Calculated properties

Task: estimate the PBEsol result for TiOSe (F-43m).
Answer: unit cell volume 181.3 Å³ and number of formula units Z 4

Task: estimate the r2SCAN+U result for Ba2CrSnO6 (I4/mmm).
Answer: unit-cell volume (Z = 2) 261.6 Å³ and volume per atom 13.08 Å³

Q: What does HSE06 give for stannite Cu2ZnGeS4 (I-42m)?
A: The unit cell volume (16 atoms) is 302.1 Å³.

Task: estimate the PBE+D3(BJ) result for AlB3Sb4 (P-6m2).
Answer: unit cell volume 176.7 Å³ and number of atoms in the cell 8

Task: estimate the LDA result for Sn2SSe (Pmn21).
Answer: cell volume 194.5 Å³, number of atoms in the cell 8 and volume per atom 24.31 Å³

Q: What does SevenNet-l3i5 (machine-learned potential) give for Zr3TaC (Pm-3m)?
A: The unit cell volume is 97.59 Å³ and the number of formula units Z is 1.

Task: estimate the MACE-MPA-0+D3(BJ) (machine-learned potential) result for LiH3NI (P21).
Answer: conventional cell volume 190.9 Å³ and number of atoms in the cell 12

Q: What does r2SCAN give for LaY2ScO6 (P3m1)?
A: The volume of the conventional unit cell (Z = 1) is 136.1 Å³.

Q: What does LDA give for K2HfNbO6 (Fm-3m)?
A: The unit cell volume is 518.4 Å³, the number of atoms in the cell is 40 and the volume per atom is 12.96 Å³.

Task: estimate the PBE result for chalcopyrite CdGeAs2.
Answer: unit-cell volume (Z = 4) 420.2 Å³

Q: What does PBEsol give for WCrB2 (Amm2)?
A: The cell volume (8 atoms) is 74.15 Å³.

Q: What does r2SCAN+rVV10 give for C10H6Br2O2S3 (P-1)?
A: The unit cell volume is 614.6 Å³ and the number of formula units Z is 2.

Task: estimate the r2SCAN result for Y3Ni2Al6 (Im-3m).
Answer: unit cell volume 799.9 Å³ and number of atoms in the cell 44

Q: What does r2SCAN give for tetragonal Mo2B (I4/mcm)?
A: The cell volume (Z = 4) is 145.8 Å³.

Task: estimate the r2SCAN+rVV10 result for AgSH (Aem2).
Answer: volume of the conventional unit cell 217.4 Å³ and number of atoms in the cell 12

Task: estimate the r2SCAN+U result for V3O7 (C2/c).
Answer: cell volume (120 atoms) 1469 Å³